Computed values

1. BaCaMgZn in F-43m, #216: r²SCAN unit cell volume 522.7 Å³, number of atoms in the cell 16, volume per atom 32.67 Å³
2. AuO in Pbam, #55: r2SCAN+U unit cell volume (Z = 4) 132.1 Å³
3. ScGaAlInN4 in Pm, #6: PET-OMat-S+D3(BJ) (machine-learned potential) unit cell volume 103.5 Å³, number of formula units Z 1
4. Sr3Al2Si2 in Immm, #71: PBEsol unit cell volume 379.5 Å³, number of atoms in the cell 14, volume per atom 27.11 Å³